| crystal | symmetry | case | functional | remark | result |
|---|---|---|---|---|---|
| BaInSi | P6₃/mmc | - | r2SCAN | - | average QTAIM charge of Ba 1.22 e; average QTAIM charge of In -0.27 e; average QTAIM charge of Si -0.95 e |
| CrTiO₄ | P2₁/c | - | r2SCAN | - | net spin moment 0.33 μB/atom |
| RbLaS₂ (0001) (R3̄m) grown on MoTe₂ (0001) (P6₃/mmc), coincidence cell 2 | - | - | r2SCAN+rVV10 with HSE06 band edges | - | hole barrier from RbLaS₂ into MoTe₂ 0.607 eV; electron barrier from MoTe₂ into RbLaS₂ 2.83 eV |
| magnetoplumbite-type SrAl₁₂O₁₉ | - | - | r2SCAN | - | energy separation ΔE to the next valence band 0.00 eV |
| Co₁₁Si₅ | Pm3̄m | - | r2SCAN+rVV10 | - | electronic DOS in a window of about ±0.4 eV centered on the Fermi energy 0.539 states/eV per atom; spin polarisation in the vicinity of the Fermi level -34.13 %; largest local spin magnetic moment μ_spin 1.749 μ_B |
| ScBiS3 | P21/m | - | r2SCAN | - | volume 26.0 Å3/atom |
| double perovskite Sr₂CuWO₆ | - | - | GW (G0W0@r2SCAN) | - | quasiparticle weight at the valence band maximum 0.67; Z factor at the conduction band edge 0.66 |
| a-Al₀.₅₂Hf₀.₄₈O₁.₇₄ | - | - | r2SCAN+rVV10 | a learned potential made the glass | Cahill-Watson-Pohl minimum thermal conductivity at T = 300 K 1.1 W/(m·K); high-temperature amorphous limit of thermal conductivity (Cahill–Pohl) 1.3 W/(m·K); longitudinal sound speed c_L 5.71 km/s; transverse speed of sound 3.01 km/s |
| LiCuO | I4/mmm | point defect Zn_Cu | r2SCAN with HSE06 band edges | - | unpaired-electron count n_unp at a net charge of +1 0.00; unpaired-electron count n_unp at a net charge of 0 1; unpaired-electron count n_unp at a net charge of -1 0.00 |
| AgCuF3 | P63/mmc | - | r2SCAN | - | net spin moment 0.00 μB/atom |
| AcAu₃Sc₄O₁₂ | Im3̄ | - | r2SCAN | - | V_zz at the Sc nucleus -0.82 ×10²¹ V/m²; EFG asymmetry parameter η at the Sc site 0.00; unsigned quadrupole coupling constant (QCC) of Sc 4.38 MHz; highest-frequency Sc NQR line 0.939 MHz; V_zz at the Ac nucleus 0.00 ×10²¹ V/m²; V_zz at the O nucleus 11.9 ×10²¹ V/m² |
| Cr₂GaN MAX phase(101̄1) surface | - | Cr-terminated, with N beneath and, on the other side, Ga-terminated, with Cr and N beneath | r2SCAN | - | averaged surface energy E_surf 1.55 J/m^2; half the trace of the mean surface stress tensor (tensile positive) 1.3 N/m |